DFT results

formula  symmetry  method  result
GaRh4La2Ge3  P-4m2  DFT (r2SCAN)  number of 4p electrons per germanium atom in filled states 2.7; barycentre of the filled part of the Ge 4p band referenced to the Fermi energy -3.43 eV
Co2Fe3Ti(PO4)6  R3  r²SCAN+U  number of 3p electrons per phosphorus atom in filled states 1.0; mean energy of the filled phosphorus 3p states measured from the valence band edge -5.22 eV; number of 2p electrons per oxygen atom in filled states 5.1; mean energy of the filled oxygen 2p states measured from the valence band edge -3.02 eV
Sn2AlNi7As2  I4/mmm  DFT (r2SCAN)  number of 3d electrons per nickel atom in filled states 8.9; barycentre of the filled part of the Ni 3d band referenced to the Fermi energy -1.94 eV; number of 3p electrons per aluminum atom in filled states 2.5; barycentre of the filled part of the Al 3p band referenced to the Fermi energy -3.99 eV; number of 5s electrons per tin atom in filled states 1.6; barycentre of the filled part of the Sn 5s band referenced to the Fermi energy -7.18 eV
Ca4K2Si8O21  P-1  DFT (r2SCAN)  number of 3p electrons per potassium atom in filled states 6.0; mean energy of the filled potassium 3p states measured from the valence band edge -11.20 eV; number of 3p electrons per silicon atom in filled states 0.9; mean energy of the filled silicon 3p states measured from the valence band edge -4.46 eV; number of 2p electrons per oxygen atom in filled states 5.2; mean energy of the filled oxygen 2p states measured from the valence band edge -2.53 eV
Er5S7  C2/m  DFT (r2SCAN)  number of 5d electrons per erbium atom in filled states 1.9; number of 3p electrons per sulfur atom in filled states 4.7; barycentre of the filled part of the S 3p band referenced to the Fermi energy -4.59 eV
Sn4PdCa  P21/m  DFT (r2SCAN)  number of 4d electrons per palladium atom in filled states 9.3; barycentre of the filled part of the Pd 4d band referenced to the Fermi energy -3.83 eV; number of 5s electrons per tin atom in filled states 1.6; barycentre of the filled part of the Sn 5s band referenced to the Fermi energy -7.20 eV; number of 5p electrons per tin atom in filled states 2.7; barycentre of the filled part of the Sn 5p band referenced to the Fermi energy -3.25 eV
Zn2TaTi  P4/mmm  DFT (r2SCAN)  number of 3d electrons per titanium atom in filled states 3.2; barycentre of the filled part of the Ti 3d band referenced to the Fermi energy -1.51 eV; number of 5d electrons per tantalum atom in filled states 4.5; barycentre of the filled part of the Ta 5d band referenced to the Fermi energy -2.10 eV; number of 3d electrons per zinc atom in filled states 9.9; barycentre of the filled part of the Zn 3d band referenced to the Fermi energy -7.32 eV
Ba2NpS4  Pbam  r²SCAN+rVV10  number of 5p electrons per barium atom in filled states 6.0; mean energy of the filled barium 5p states measured from the valence band edge -12.22 eV; number of 6d electrons per neptunium atom in filled states 2.3; number of 5f electrons per neptunium atom in filled states 3.9; mean energy of the filled neptunium 5f states measured from the valence band edge -0.78 eV; number of 3p electrons per sulfur atom in filled states 5.0
OsDy3  Pnma  DFT (r2SCAN)  number of 5d electrons per dysprosium atom in filled states 2.1; barycentre of the filled part of the Dy 5d band referenced to the Fermi energy -1.83 eV; number of 5d electrons per osmium atom in filled states 7.2; barycentre of the filled part of the Os 5d band referenced to the Fermi energy -2.17 eV
Ni2ScB2  C2/c  DFT (r2SCAN)  number of 3d electrons per scandium atom in filled states 1.8; barycentre of the filled part of the Sc 3d band referenced to the Fermi energy -2.68 eV; number of 3d electrons per nickel atom in filled states 8.7; barycentre of the filled part of the Ni 3d band referenced to the Fermi energy -2.90 eV; number of 2p electrons per boron atom in filled states 2.8; barycentre of the filled part of the B 2p band referenced to the Fermi energy -4.47 eV
GaCuRuSc  F-43m  DFT (r2SCAN)  number of 4s electrons per gallium atom in filled states 1.2; barycentre of the filled part of the Ga 4s band referenced to the Fermi energy -7.32 eV; number of 4p electrons per gallium atom in filled states 2.5; barycentre of the filled part of the Ga 4p band referenced to the Fermi energy -3.42 eV
C24H24N2O2  P-1  r²SCAN+rVV10  number of 2p electrons per nitrogen atom in filled states 3.5; mean energy of the filled nitrogen 2p states measured from the valence band edge -3.57 eV
Nb4U4Cs2O23  Cm  DFT (r2SCAN)  number of 5p electrons per cesium atom in filled states 6.0; mean energy of the filled cesium 5p states measured from the valence band edge -6.22 eV; number of 6d electrons per uranium atom in filled states 1.6; mean energy of the filled uranium 6d states measured from the valence band edge -3.31 eV; number of 5f electrons per uranium atom in filled states 2.6; mean energy of the filled uranium 5f states measured from the valence band edge -1.83 eV
In9Fe2Ca  P6/mmm  DFT (r2SCAN)  number of 3d electrons per iron atom in filled states 6.9; barycentre of the filled part of the Fe 3d band referenced to the Fermi energy -2.27 eV; number of 5s electrons per indium atom in filled states 1.2; barycentre of the filled part of the In 5s band referenced to the Fermi energy -5.47 eV; number of 5p electrons per indium atom in filled states 2.1; barycentre of the filled part of the In 5p band referenced to the Fermi energy -3.37 eV
Ti2MnBa3O9  P-3m1  r²SCAN+U  number of 5p electrons per barium atom in filled states 5.9; mean energy of the filled barium 5p states measured from the valence band edge -9.86 eV; number of 3d electrons per manganese atom in filled states 4.8; mean energy of the filled manganese 3d states measured from the valence band edge -3.96 eV; number of 3d electrons per titanium atom in filled states 2.0; mean energy of the filled titanium 3d states measured from the valence band edge -2.98 eV
HgSrRb2Cl6  P21/c  r²SCAN+rVV10  number of 4p electrons per rubidium atom in filled states 6.0; mean energy of the filled rubidium 4p states measured from the valence band edge -8.48 eV; number of 5d electrons per mercury atom in filled states 10; mean energy of the filled mercury 5d states measured from the valence band edge -4.81 eV; number of 3p electrons per chlorine atom in filled states 5.7; mean energy of the filled chlorine 3p states measured from the valence band edge -1.09 eV
AlIn2Mg  I-4m2  DFT (r2SCAN)  number of 5s electrons per indium atom in filled states 1.3; barycentre of the filled part of the In 5s band referenced to the Fermi energy -5.16 eV; number of 5p electrons per indium atom in filled states 2.2; barycentre of the filled part of the In 5p band referenced to the Fermi energy -3.65 eV; number of 3p electrons per aluminum atom in filled states 2.2; barycentre of the filled part of the Al 3p band referenced to the Fermi energy -3.49 eV
In5Mg3Ba2  P-4m2  DFT (r2SCAN)  number of 5p electrons per barium atom in filled states 6.0; barycentre of the filled part of the Ba 5p band referenced to the Fermi energy -13.84 eV; number of 5s electrons per indium atom in filled states 1.3; barycentre of the filled part of the In 5s band referenced to the Fermi energy -5.55 eV; number of 5p electrons per indium atom in filled states 2.9; barycentre of the filled part of the In 5p band referenced to the Fermi energy -1.90 eV
SnZnNi  F-43m  DFT (r2SCAN)  number of 5p electrons per tin atom in filled states 3.2; barycentre of the filled part of the Sn 5p band referenced to the Fermi energy -3.27 eV
Zn2Au4AgCu  R-3m  DFT (r2SCAN)  number of 3d electrons per copper atom in filled states 9.8; barycentre of the filled part of the Cu 3d band referenced to the Fermi energy -2.57 eV; number of 4d electrons per silver atom in filled states 9.9; barycentre of the filled part of the Ag 4d band referenced to the Fermi energy -4.88 eV; number of 5d electrons per gold atom in filled states 9.8; barycentre of the filled part of the Au 5d band referenced to the Fermi energy -4.80 eV
In4AuMg5  P4/mmm  DFT (r2SCAN)  number of 5d electrons per gold atom in filled states 9.8; barycentre of the filled part of the Au 5d band referenced to the Fermi energy -5.19 eV; number of 5s electrons per indium atom in filled states 1.4; barycentre of the filled part of the In 5s band referenced to the Fermi energy -5.42 eV; number of 5p electrons per indium atom in filled states 2.8; barycentre of the filled part of the In 5p band referenced to the Fermi energy -3.01 eV
ZnMg2BaSe4  Cmcm  r²SCAN+rVV10  number of 5p electrons per barium atom in filled states 6.0; mean energy of the filled barium 5p states measured from the valence band edge -12.62 eV; number of 3d electrons per zinc atom in filled states 10; mean energy of the filled zinc 3d states measured from the valence band edge -6.84 eV; number of 4p electrons per selenium atom in filled states 5.4; mean energy of the filled selenium 4p states measured from the valence band edge -2.06 eV
TaS2Br  Cmcm  r²SCAN+rVV10  number of 5d electrons per tantalum atom in filled states 3.6; number of 3p electrons per sulfur atom in filled states 4.4; mean energy of the filled sulfur 3p states measured from the valence band edge -3.70 eV; number of 4p electrons per bromine atom in filled states 5.2; mean energy of the filled bromine 4p states measured from the valence band edge -3.86 eV
Sn3PdIrRhLa3  P-6  DFT (r2SCAN)  number of 5p electrons per tin atom in filled states 2.7; barycentre of the filled part of the Sn 5p band referenced to the Fermi energy -2.55 eV